[PET-OMat-S (machine-learned potential)] ScSnZr in I4mm: unit-cell volume = 136.0 Å³, number of formula units Z = 2
[r²SCAN] Ir2HfAl in I4/mmm: unit-cell volume = 124.4 Å³, number of formula units Z = 2
[r²SCAN] As3Mn4P in Pm (remark: doubtful): unit-cell volume = 133.9 Å³, number of formula units Z = 1
[SevenNet-l3i5 (machine-learned potential)] AlN2Sc in P3m1: unit-cell volume = 50.32 Å³, number of formula units Z = 1
[PBEsol] Cr5Pb in Cmmm (remark: doubtful): unit-cell volume = 161.4 Å³, number of atoms in the cell = 12
[LDA] GaH12In3 in R-3m: unit-cell volume (hexagonal axes) = 731.1 Å³, number of atoms in the cell = 48
[HSE06+D3] Se2Te in C2: unit-cell volume = 184.0 Å³, number of formula units Z = 2
[r²SCAN] Au4Bi3Sn2 in C2/m: unit-cell volume = 452.3 Å³, number of formula units Z = 2
[r2SCAN+U] NpO6V2 in C2/m: unit-cell volume = 211.7 Å³, number of atoms in the cell = 18
[r²SCAN] InNa5S4 in P2_1/m: unit-cell volume (Z = 2) = 464.2 Å³
[r²SCAN] Co3InMn2 in Cmmm: unit-cell volume = 157.0 Å³, number of formula units Z = 2, volume per atom = 13.08 Å³
[r²SCAN] Ag3PdZn6 in P2_1/m: unit-cell volume = 299.2 Å³, number of atoms in the cell = 20, volume per atom = 14.96 Å³
[PBEsol] Hf3Sb in I-4: unit-cell volume = 693.0 Å³, number of atoms in the cell = 32
[r²SCAN] Fe2InTm in Fm-3m (remark: doubtful): unit-cell volume (16 atoms) = 280.6 Å³, volume per atom = 17.54 Å³
[HSE12s] Ta2CuCS2 in P3m1: unit-cell volume = 87.63 Å³, number of formula units Z = 1, volume per atom = 14.61 Å³
[PBE+D3] ilmenite-type ZnSnO3 in R-3: unit-cell volume (hexagonal axes, Z = 6) = 356.2 Å³